Calculated properties

- K5Bi4 (C2/m, No. 12): r2SCAN+rVV10 volume 41.4 Å³ per atom
- Sr2AuO2I (R-3m): PBEsol+D3(BJ) (remark: doubtful: it includes the strain energy of another functional's geometry) formation energy -2.05 eV per atom
- RbYS2 (R-3m, No. 166), holes: r2SCAN+SOC highest power factor over relaxation time (300 K) 9.1 ×10¹⁰ W/(m K² s), highest power factor over relaxation time (600 K) 22 ×10¹⁰ W/(m K² s), highest power factor over relaxation time (900 K) 43 ×10¹⁰ W/(m K² s)
- RhPS4 (P-1, No. 2), absolute temperature 600 K: r2SCAN+rVV10 median speed (heat carriers along the best direction) 4.2 km/s, median lifetime (heat carriers along the best direction) 5.3 ps
- IrCo2AgAl4 (C2): BEEF-vdW (remark: doubtful: it includes the strain energy of another functional's geometry) energy relative to the R-3m order -3.901 meV/atom
- Mn6Co5Rh (Immm, No. 71): r2SCAN states at the Fermi level per eV per atom of its element (Mn 3d) 0.62, states at the Fermi level per eV per atom of its element (Co 3d) 0.72, states at the Fermi level per eV per atom of its element (Rh 4d) 0.61
- Lu4Hf3O12 (P-1, No. 2), neutral O vacancy defect (Vac(O)), O-rich chemical potentials, position 2i, (x, y, z) = (0.17, 0.43, 0.57): r2SCAN formation energy 6.79 eV
- Ni5Al3Ge2 (Cmcm, No. 63): r2SCAN permittivity at 633 nm (ε1) -0.30, permittivity at 633 nm (ε2) 13
- Sr3Ga3SbSi2O14 (P321, No. 150), substitutional Mn impurity at the Ga site (Mn(Ga)): HSE06 transition level above valence band (+2/+1) 0.15 eV, transition level below conduction band (+2/+1) 5.36 eV, transition level above valence band (+1/0) 1.95 eV, transition level below conduction band (+1/0) 3.57 eV, transition level above valence band (0/-1) 3.56 eV, transition level below conduction band (0/-1) 1.95 eV
- Ni2Ga (P63/mmc, No. 194), (0001) facet, outermost layer Ni, subsurface NiGa: r2SCAN work function 4.00 eV
- ordered BaSe0.75S0.25 (Cmmm, No. 65): r2SCAN+rVV10 energy above hull 5 meV/atom, cohesive energy 4.91 eV/atom, density 4.82 g/cm³
- Ca3Ga2As4 (Pnnm, No. 58), holes: HSE06+SOC highest power factor over relaxation time (with a coefficient of at least 100 microvolt per K, 300 K) 2.2 ×10¹⁰ W/(m K² s), highest power factor over relaxation time (with a coefficient of at least 100 microvolt per K, 600 K) 8.4 ×10¹⁰ W/(m K² s), highest power factor over relaxation time (with a coefficient of at least 100 microvolt per K, 900 K) 19 ×10¹⁰ W/(m K² s)
- K2ZnSb(SH)S3 (P-1, No. 2), n-type carriers: HSE06+SOC Seebeck coefficient at 300 K (doping 1e+18 per cm³) -534 μV/K, Seebeck coefficient at 300 K (doping 1e+19 per cm³) -341 μV/K, Seebeck coefficient at 300 K (doping 1e+20 per cm³) -182 μV/K, Seebeck coefficient at 300 K (doping 1e+21 per cm³) -65 μV/K
- YAg2SbS4 (P2/m, No. 10): r2SCAN+SOC (remark: The undoped crystal's own electrons and holes change the coefficient by 10 μV/K or more up to 10¹⁸ per cm³ at 600 K and up to 10¹⁹ at 900 K, and the second set's often at heavier doping and lower temperature too. Those values hang on the gap, and on giving electrons and holes the same relaxation time. r2SCAN usually makes a gap too narrow. HSE06 gives these bands a gap of 0.79 eV) undoped carriers of each sign (300 K) 7.1e+14 per cm³, undoped carriers of each sign (600 K) 2.6e+17 per cm³, undoped carriers of each sign (900 K) 3e+18 per cm³
- K4Pu3HfTe8 (R-3m, No. 166): r2SCAN+rVV10 states at the Fermi level 0.53 per eV per atom
- rutile iridium(IV) oxide: r2SCAN states at Fermi level with spin-orbit coupling 0.46 per eV per atom, cohesive energy with spin-orbit coupling 5.01 eV/atom [experiment: cohesive energy 4.6736 eV per atom (tetragonal, 0 K)]
- K5ThF9 (Cmc21, No. 36): r2SCAN (remark: signs depend on the cell's orientation) electrons' part of the Pockels coefficient (r33) -0.11 pm/V, electrons' part of the Pockels coefficient (r13) 0.06 pm/V, electrons' part of the Pockels coefficient (r42) 0.04 pm/V, electrons' part of the Pockels coefficient (r23) 0.04 pm/V, electrons' part of the Pockels coefficient (r51) 0.06 pm/V
- FeRuTe4 (P2/m, No. 10), absolute temperature 600 K: r2SCAN frequency below which heat is carried (50%) 72 cm-1, frequency below which heat is carried (90%) 142 cm-1
- Dy3Cu3Sb4 (I-43d, No. 220): HSE06 (remark: 4f levels left out) theoretical least direct gap 0.67 eV, theoretical band gap with spin-orbit coupling 0.50 eV, theoretical least direct gap with spin-orbit coupling 0.59 eV
- Ta3Nb2Au2 (P-1, No. 2): r2SCAN width of hyperbolic range 0.00 eV, mean interband ε2 from 800 to 2500 nm 62
- RbTlCo2Br8 (P-1, No. 2): HSE06 theoretical least direct gap 1.75 eV, theoretical band gap with spin-orbit coupling 1.73 eV
- Pd3In (Pm-3m, No. 221), substitutional Sc impurity at the Pd site (Sc(Pd)), site fraction 1/24: PBEsol lattice constant a 3.984 Å, mean distance from the doped site to its 12 nearest neighbours 2.825 Å, change in volume per atom 1.038 %
- Mg6PtAg5 (Cmmm): r2SCAN (remark: metallic, and in good metals electrons carry most of the heat) bulk over shear modulus 2.38, longitudinal sound speed 4.17 km/s, transverse sound speed 2.17 km/s, mean sound speed 2.42 km/s, Debye temperature 278 K, minimum lattice thermal conductivity 0.70 W/(m K)
- SrAg6Au6 (Immm, No. 71): r2SCAN colour CIELAB (L*) 88, colour CIELAB (a*) -1, colour CIELAB (b*) 17, colour CIELAB (C*) 17
- Y2IrPtGa4 (Amm2): r2SCAN electrons per atom (filled shells, Ga 4s) 1.1, band centre from the Fermi level (filled shells, Ga 4s) -6.79 eV, electrons per atom (filled shells, Ga 4p) 2.2, band centre from the Fermi level (filled shells, Ga 4p) -3.13 eV
- Hf3GeO8 (I-42m, No. 121), substitutional N impurity at the O site (N(O)), Wyckoff position 8i (0.21, 0.21, 0.41), at the chemical potential limit that most favours the defect: r2SCAN with HSE06 band edges formation energy with Fermi level at valence band top (charge +3) -1.46 eV, formation energy with Fermi level at valence band top (charge 0) 3.19 eV, formation energy with Fermi level at valence band top (charge -1) 4.95 eV
- Sr3PbCu2O6 (P1, No. 1), Cm configuration: SevenNet-l3i5 (machine-learned potential) energy relative to the C2 order 4.745 meV/atom
- AgMnTe4 (C2/m, No. 12): r2SCAN+rVV10 magnetisation 0.27 T, spin polarisation at Fermi level 28 %
- YCuO3 (Pbcm), at 300 K: r2SCAN median free path (heat carriers) 56 nm, median speed (heat carriers) 3.4 km/s, median lifetime (heat carriers) 14 ps
- CeAuSiH (P-3m1, No. 164): r2SCAN sizes of spin moments (with spin-orbit coupling, Ce) 0.92 μB
- Pd3Au2Sn (Cmmm, No. 65): r2SCAN interband ε2 (0.5 eV) 69, interband ε2 (0.75 eV) 41, interband ε2 (1 eV) 26, interband ε2 (1.25 eV) 22, interband ε2 (1.5 eV) 19, interband ε2 (2 eV) 14
- CsAg2YCl6 (R-3): r2SCAN lowest optical phonon at the zone centre (negative if imaginary) 32.38 cm⁻¹, mean electronic relative permittivity 2.656, long-wavelength refractive index (mean over directions) 1.630, birefringence (extraordinary less ordinary index) -0.140